Calculated properties

r2SCAN gives h-ScN (P63/mmc) a unit cell volume of 53.57 Å³ and a number of atoms in the cell of 4.
PET-OMat-S (machine-learned potential) predicts that Cu2 Ga1 In1 Se4 (I-4) has a volume of the unit cell of 383.4 Å³ and a number of atoms in the cell of 16.
PBEsol gives RhPt (R-3m) a cell volume V (hexagonal axes, 12 atoms) of 171.5 Å³.
r2SCAN predicts that Hf1 Li1 Mn1 Se4 (Imma) has a unit cell volume (Z = 4) of 650.4 Å³.
HSE06 predicts that Rb2MnGeS4 (I-42m) has a unit cell volume of 423.1 Å³, a number of atoms in the cell of 16 and a volume per atom of 26.44 Å³.
r2SCAN predicts that Ba1 O6 Sr1 Ta2 (P4/mmm) has a cell volume V of 134.0 Å³ and a number of formula units Z of 1.
PBEsol predicts that rock-salt lanthanum monoselenide has a unit cell volume of 218.2 Å³, a number of atoms in the cell of 8 and a volume per atom of 27.27 Å³.
PBE+U predicts that Cr3 Fe1 Li3 O8 (P-1) has a unit cell volume (15 atoms) of 147.8 Å³.
r²SCAN+U+rVV10 predicts that As1 Fe1 O6 Y1 (P-1) has a unit cell volume of 201.2 Å³, a number of atoms in the cell of 18 and a volume per atom of 11.18 Å³.
r²SCAN+U predicts that NiMoO4 (Cmcm) has a unit cell volume (Z = 4) of 304.3 Å³ and a volume per atom of 12.68 Å³.
rigid-ion Morse (force field) predicts that ZrGeO4 (Cmmm) has a unit cell volume (Z = 2) of 132.7 Å³.
r²SCAN+D4 gives Cd2 S1 Se1 (P3m1) a unit cell volume of 107.1 Å³ and a number of formula units Z of 1.